First-principles data

| formula | symmetry | theory | result |
|---|---|---|---|
| Mg₂AlC | R3̄m | G₀W₀@r2SCAN | excited-electron lifetime at 2 eV from one-shot GW 7.2 fs; electron IMFP at 2 eV (G0W0) 5.5 nm; electron IMFP at 5 eV (G0W0) 1.7 nm; τ_h at 2 eV (G₀W₀) 9.4 fs; G0W0 hole inelastic mean free path at 2 eV 5.2 nm |
| Sc₃SI₄Br₃ | P3m1 | r2SCAN+rVV10 shifted to the HSE06 gap | ordinary refractive index at 589 nm 2.37; RI at 589 nm (along c) 2.23 |